Within DFT-r2SCAN, CaZr(AsO4)2 (I-4m2) is found to have a u_rms,∥c(Ca, 298 K) of 0.065 angstrom, a root-mean-square displacement of calcium perpendicular to the c axis at 298 K of 0.072 angstrom, a u_rms,∥c(Zr, 298 K) of 0.054 angstrom, a root-mean-square displacement of zirconium perpendicular to the c axis at 298 K of 0.067 angstrom, a u_rms,∥c(As, 298 K) of 0.052 angstrom and a root-mean-square displacement of arsenic perpendicular to the c axis at 298 K of 0.066 angstrom.
Within DFT-r2SCAN, rhombohedral Ta₂Zr₃C₅ (R3̄m, #166) is found to have a u_rms,∥c(Zr, 298 K) of 0.051 angstrom, a root-mean-square displacement of zirconium perpendicular to the c axis at 298 K of 0.049 angstrom, a u_rms,∥c(Ta, 298 K) of 0.049 angstrom, a root-mean-square displacement of tantalum perpendicular to the c axis at 298 K of 0.055 angstrom, a u_rms,∥c(C, 298 K) of 0.058 angstrom and a root-mean-square displacement of carbon perpendicular to the c axis at 298 K of 0.059 angstrom.
BaNd2PtO5 (P4/mbm) was studied in DFT-r2SCAN, where its u_rms,∥c(O, 298 K) equals 0.090 angstrom and its root-mean-square displacement of oxygen perpendicular to the c axis at 298 K equals 0.095 angstrom.
tetragonal AlInCu₂S₄ (I4̄, #82) was studied in DFT-r2SCAN, where its u_rms,∥c(S, 298 K) equals 0.094 angstrom and its root-mean-square displacement of sulfur perpendicular to the c axis at 298 K equals 0.093 angstrom.
Within r2SCAN+U, BiVO(PO4) (P-1) is found to have a square root of the a-axis mean-square displacement of P at 298 K of 0.076 angstrom, an RMS atomic displacement (P, b axis, 298 K) of 0.070 angstrom, a u_rms,∥c(P, 298 K) of 0.068 angstrom, a square root of the a-axis mean-square displacement of O at 298 K of 0.093 angstrom, an RMS atomic displacement (O, b axis, 298 K) of 0.093 angstrom and a u_rms,∥c(O, 298 K) of 0.089 angstrom.
Within DFT-r2SCAN, CaPtSb (Pnma) is found to have a square root of the a-axis mean-square displacement of Sb at 298 K of 0.090 angstrom, an RMS atomic displacement (Sb, b axis, 298 K) of 0.075 angstrom and a u_rms,∥c(Sb, 298 K) of 0.077 angstrom.
tetragonal WAl₂O₆ (P4₂/mnm, #136) was studied in DFT-r2SCAN, where its u_rms,∥c(Al, 298 K) equals 0.052 angstrom, its root-mean-square displacement of aluminum perpendicular to the c axis at 298 K equals 0.064 angstrom, its u_rms,∥c(W, 298 K) equals 0.044 angstrom, its root-mean-square displacement of tungsten perpendicular to the c axis at 298 K equals 0.051 angstrom, its u_rms,∥c(O, 298 K) equals 0.060 angstrom and its root-mean-square displacement of oxygen perpendicular to the c axis at 298 K equals 0.065 angstrom.
Within DFT-r2SCAN, hexagonal Mn₆ScGe₆ (P6/mmm, #191) is found to have a u_rms,∥c(Sc, 298 K) of 0.074 angstrom, a root-mean-square displacement of scandium perpendicular to the c axis at 298 K of 0.078 angstrom, a u_rms,∥c(Mn, 298 K) of 0.064 angstrom, a root-mean-square displacement of manganese perpendicular to the c axis at 298 K of 0.061 angstrom, a u_rms,∥c(Ge, 298 K) of 0.060 angstrom and a root-mean-square displacement of germanium perpendicular to the c axis at 298 K of 0.077 angstrom.
Within r2SCAN+U, tetragonal Mo₂Sm₂O₇ (I4₁/a, #88) is found to have a u_rms,∥c(Sm, 298 K) of 0.082 angstrom, a root-mean-square displacement of samarium perpendicular to the c axis at 298 K of 0.082 angstrom, a u_rms,∥c(Mo, 298 K) of 0.054 angstrom, a root-mean-square displacement of molybdenum perpendicular to the c axis at 298 K of 0.055 angstrom, a u_rms,∥c(O, 298 K) of 0.076 angstrom and a root-mean-square displacement of oxygen perpendicular to the c axis at 298 K of 0.077 angstrom.
tetragonal AuCsO (I4/mmm, #139) was studied in r2SCAN+rVV10, where its u_rms,∥c(Cs, 298 K) equals 0.136 angstrom, its root-mean-square displacement of cesium perpendicular to the c axis at 298 K equals 0.142 angstrom, its u_rms,∥c(Au, 298 K) equals 0.134 angstrom, its root-mean-square displacement of gold perpendicular to the c axis at 298 K equals 0.119 angstrom, its u_rms,∥c(O, 298 K) equals 0.157 angstrom and its root-mean-square displacement of oxygen perpendicular to the c axis at 298 K equals 0.127 angstrom.
monoclinic PdZnAgF₆ (C2/c, #15) was studied in DFT-r2SCAN, where its square root of the a-axis mean-square displacement of Pd at 298 K equals 0.101 angstrom, its RMS atomic displacement (Pd, b axis, 298 K) equals 0.098 angstrom, its u_rms,∥c(Pd, 298 K) equals 0.123 angstrom, its square root of the a-axis mean-square displacement of F at 298 K equals 0.140 angstrom, its RMS atomic displacement (F, b axis, 298 K) equals 0.136 angstrom and its u_rms,∥c(F, 298 K) equals 0.154 angstrom.
Within r2SCAN+U+rVV10, Fe3(PO4)2·8H2O (C2/m) is found to have a square root of the a-axis mean-square displacement of Fe at 298 K of 0.091 angstrom, an RMS atomic displacement (Fe, b axis, 298 K) of 0.096 angstrom, a u_rms,∥c(Fe, 298 K) of 0.088 angstrom, a square root of the a-axis mean-square displacement of H at 298 K of 0.181 angstrom, an RMS atomic displacement (H, b axis, 298 K) of 0.178 angstrom and a u_rms,∥c(H, 298 K) of 0.157 angstrom.